rock salt LiF by HSE06@PBE => calculated band-gap energy 11.36 eV; vs observed: band gap = 13.6 eV (direct)
PbFCl-type LaOCl by HSE06@PBE => calculated band-gap energy 6.34 eV
cubic ErSc3O6 [Ia-3, no. 206] by hybrid DFT (HSE06) (remark: 4f levels left out) => calculated band-gap energy 5.48 eV
B2 RuZr [Pm-3m, no. 221] by RPBE => calculated band-gap energy 0.00 eV
triclinic Si7AsH7 [P1, no. 1] by r2SCAN+rVV10 => calculated band-gap energy 2.11 eV
rhombohedral Rb6(TeO3)TeF2 [R3m, no. 160] by hybrid DFT (HSE06) => calculated band-gap energy 3.13 eV
rock salt NaBr [Fm-3m, no. 225], -0.5% biaxial strain in the (110) plane by hybrid DFT (HSE06) => calculated band-gap energy 5.28 eV; vs observed: unstrained NaBr (NaCl structure, Fm-3m): band gap = 7.5 eV
Mn3Ni4Sb3 [P3m1] by DFT (r2SCAN) => calculated band-gap energy 0.00 eV
tetragonal Na2HgI4 [P-42m, no. 111] by r2SCANh => calculated band-gap energy 2.92 eV
monoclinic La2GaAlO6 [C2/m, no. 12] by DD-r2SCANH with spin-orbit coupling => calculated band-gap energy 6.22 eV
trigonal Tl2UO4 [P-3m1, no. 164] by hybrid DFT (HSE06) => calculated band-gap energy 2.98 eV
3R-CuInO2 by HSE03 => calculated band-gap energy 1.44 eV
trigonal RuIrAgCu [P3m1, no. 156] by DFT-PBEsol => calculated band-gap energy 0.00 eV
antifluorite Na2Se [Fm-3m, no. 225], +3% biaxial strain in the (001) plane by GW (G₀W₀@PBE) => calculated band-gap energy 3.48 eV
orthorhombic Rb6TeSe2 [Immm, no. 71] by PBE0@PBE => calculated band-gap energy 3.39 eV
C54 TiSi2 [Fddd, no. 70], +2% biaxial strain in the (001) plane, other dimensions held by DFT-PBEsol => calculated band-gap energy 0.00 eV; vs observed: unstrained TiSi2 (face-centred orthorhombic, Fddd): band gap = 0 eV (a metal, no gap)
RbCu3Cl4 [R32] by r2SCAN+rVV10 => calculated band-gap energy 1.51 eV
monoclinic Ba8Ti3SiS16 [Pm, no. 6] by hybrid DFT (HSE06) => calculated band-gap energy 3.42 eV
zinc-blende CdSe [F-43m], +2.4% biaxial strain in the (111) plane, other dimensions held by DFT (LDA) => calculated band-gap energy 0.35 eV; vs observed: unstrained CdSe (sphalerite, F-43m): band gap = 1.7 eV (300 K, direct)
rhombohedral PdPtI4 [R-3, no. 148] by HSE06+D3 => calculated band-gap energy 1.37 eV
Sr3Rh4Pb4 [I4/mmm] by DFT-PBE => calculated band-gap energy 0.00 eV
monoclinic Ca2GaGeN [P21/m, no. 11] by hybrid DFT (HSE06) => calculated band-gap energy 0.41 eV
tetragonal Nb2Se [P4/nmm, no. 129] by optB86b-vdW => calculated band-gap energy 0.00 eV
tetragonal Bi2TiO4Cl2 [I4/mmm, no. 139] by HSE06+D3 => calculated band-gap energy 0.00 eV